r²SCAN+rVV10 predicts that NaCdAuTe2 (Pccm, No. 49) has a shortest Au–Te bond length of 2.61 Å, a shortest Cd–Te bond length of 2.86 Å and a shortest Na–Te bond length of 3.11 Å.